DFT results

Mg1 Se2 Zn1 (Cmmm); PET-OMAD-S (machine-learned potential); unit-cell volume 407.3 Å³; number of atoms in the cell 16
Ag2 Au2 Sb1 (P4/mbm); r2SCAN; unit-cell volume (10 atoms) 197.9 Å³